1. yttrium tetraboride [P4/mbm, No. 127]: r²SCAN unit cell volume (20 atoms) 202.8 Å³
2. orthorhombic zinc germanium dinitride: PET-OMat-S (machine-learned potential) volume of the unit cell 187.9 Å³, number of atoms in the cell 16
3. ScZr3B8 [P6/mmm, No. 191]: r²SCAN cell volume (Z = 1) 122.6 Å³, volume per atom 10.22 Å³
4. Cu2InAlTe4 [I-4, No. 82]: r2SCAN+rVV10 unit cell volume 454.2 Å³, number of formula units Z 2
5. Tl2SnMg2Te4 [C2/m]: PET-OMat-S (machine-learned potential) unit-cell volume (Z = 2) 620.9 Å³
6. orthorhombic tridymite (SiO2) [C2221]: MACE-MPA-0 (machine-learned potential) unit cell volume 379.1 Å³, number of formula units Z 8
7. NH4I [Imm2, No. 44]: r²SCAN unit cell volume 193.6 Å³, number of atoms in the cell 12, volume per atom 16.14 Å³
8. Ba3NiO4 [R-3c, No. 167]: r²SCAN conventional cell volume (hexagonal axes, 48 atoms) 884.6 Å³
9. Ag3CuSn2 [Immm, No. 71]: r²SCAN unit-cell volume 234.7 Å³, number of formula units Z 2, volume per atom 19.55 Å³
10. Li2MgTc2O6 [P21, No. 4]: r²SCAN unit cell volume 225.7 Å³, number of formula units Z 2, volume per atom 10.26 Å³
11. CsBa3 [Fm-3m]: r²SCAN cell volume V (16 atoms) 1182 Å³
12. chalcopyrite MgSnAs2: r2SCAN+rVV10 cell volume V 437.6 Å³, number of atoms in the cell 16
13. CaAu3Sn3 [P21/m, No. 11]: r²SCAN cell volume (14 atoms) 332.4 Å³, volume per atom 23.74 Å³
14. CsSm2AgS4 [Cmcm, No. 63]: r2SCAN+rVV10 unit cell volume 838.1 Å³, number of formula units Z 4
15. ScGa2N3 [Immm]: PBEsol cell volume (12 atoms) 121.0 Å³
16. CaPdIn4 [Cmcm, No. 63]: PET-OMat-S (machine-learned potential) cell volume V 586.4 Å³, number of formula units Z 4
17. MgTl2HfTe4 [P42/mcm, No. 132]: r²SCAN conventional cell volume (Z = 2) 525.9 Å³, volume per atom 32.87 Å³
18. ZrTaV4 [Cm, No. 8]: PBEsol unit cell volume (Z = 8) 732.0 Å³
19. Ge2OF5 [C2/m, No. 12]: SevenNet-l3i5 (machine-learned potential) unit cell volume 383.0 Å³, number of atoms in the cell 32
20. CaSb2S3O [Cm, No. 8]: PBEsol volume of the conventional unit cell 336.5 Å³, number of formula units Z 2
21. rutile SnO2 [P42/mnm]: PBE unit cell volume (Z = 2) 77.01 Å³, volume per atom 12.83 Å³
22. hafnium titanate [P21/c, No. 14]: SevenNet-l3i5+D3(BJ) (machine-learned potential) volume of the conventional unit cell (12 atoms) 138.0 Å³
23. TaW3Si3Ge [Pmm2, No. 25]: PET-MAD-S 1.6 (machine-learned potential) unit cell volume 120.2 Å³, number of formula units Z 1
24. BeSn2N2 [P21, No. 4]: r2SCAN+rVV10 conventional cell volume (Z = 4) 298.6 Å³, volume per atom 14.93 Å³
25. Li4Sc5Po6Te4 [P-3m1, No. 164]: r2SCAN+rVV10 cell volume 525.5 Å³, number of formula units Z 1
26. HfTi2C3 [Immm]: r²SCAN cell volume V (Z = 2) 131.6 Å³, volume per atom 10.97 Å³
27. Mg2SnO2Se2 [Cm]: PBEsol conventional cell volume 596.7 Å³, number of formula units Z 4
28. In2SeS2 [P61]: HSE06 unit cell volume (30 atoms) 850.2 Å³
29. WVS2Se2 [P3m1, No. 156]: rev-vdW-DF2 unit-cell volume 113.1 Å³, number of formula units Z 1
30. Bi2AlGaO6 [Cm, No. 8]: PBEsol volume of the unit cell (20 atoms) 247.9 Å³, volume per atom 12.39 Å³
31. NiAs-type PtSb [P63/mmc]: PBE conventional cell volume 85.64 Å³, number of formula units Z 2
32. PbSrNb2O6 [I-42m]: MACE-MPA-0 (machine-learned potential) unit-cell volume (20 atoms) 274.3 Å³, volume per atom 13.72 Å³